With r2SCAN, we obtain for monoclinic PdRu2O4 (Pm) a formation enthalpy of -0.97 eV/atom.
With rVV10, we obtain for triclinic C10H8BI2N2 (P-1) a formation enthalpy of -0.16 eV/atom.
Calculations on SrSbS2I (P21/m) with SOGGA (remark: doubtful: it includes the strain energy of another functional's geometry) yield a formation enthalpy of -1.10 eV/atom.
Calculations on monoclinic In4N3P (Cm) with PET-MAD-S 1.6 (machine-learned potential) yield a formation enthalpy of -0.07 eV/atom.
Calculations on monoclinic Ca2PtGaO6 (P2_1/c) with r2SCAN yield a formation enthalpy of -2.05 eV/atom.
Calculations on arsenopyrite-type FeAsSe with r2SCAN+rVV10 yield a formation enthalpy of -0.28 eV/atom.
Calculations on tetragonal LaCuOTe (P4/nmm) with vdW-DF3-opt2 yield a formation enthalpy of -1.98 eV/atom.
Calculations on trigonal Ga2Al2NP3 (P3m1) with LDA (remark: doubtful: it includes the strain energy of another functional's geometry) yield a formation enthalpy of -0.54 eV/atom.
Calculations on tetragonal Cs4Pb3F10 (I4/mmm) with r2SCAN yield a formation enthalpy of -2.72 eV/atom.
Calculations on monoclinic Mg4ZnCdO6 (C2) with PBEsol yield a formation enthalpy of -2.25 eV/atom.
With r2SCAN, we obtain for monoclinic Pb5CdSe6 (C2/m) a formation enthalpy of -0.67 eV/atom.
Calculations on MnPa2S6 (Pnnm) with r2SCAN+rVV10 yield a formation enthalpy of -1.56 eV/atom.